Computed values

Task: estimate the r2SCAN+U result for BiMn2PtO8 (Cmmm).
Answer: Mn-projected spin moment magnitude from a calculation with spin-orbit coupling 3.07 Bohr magnetons and net μ_spin (SOC) 7.00 μB per formula unit

Q: What does HSE give for NiAs-type magnesium telluride (+1.5% (0001) biaxial strain, out-of-plane dimension fixed)?
A: The calculated band gap is 1.39 eV.
Experimentally, unstrained MgTe (zincblende, F-43m) has a band gap of 3.4 eV (direct, low temperature).

Task: estimate the r²SCAN result for Ta4Nb7 (P-1).
Answer: stiffness matrix element C45 -6.3 GPa, stiffness matrix element C46 9.4 GPa and stiffness matrix element C56 -0.6 GPa

Task: estimate the r2SCAN with HSE06 band edges result for the point defect Te_i in ZnBe3Te4 (P-43m) (in the growth environment that most promotes this defect) (remark: further charges may be stable).
Answer: charge-state +2 formation energy (E_F at the VB maximum) 2.84 eV, charge-state +1 formation energy (E_F at the VB maximum) 3.25 eV, charge-state 0 formation energy (E_F at the VB maximum) 3.57 eV, charge-state -1 formation energy (E_F at the VB maximum) 6.03 eV and charge-state -2 formation energy (E_F at the VB maximum) 8.21 eV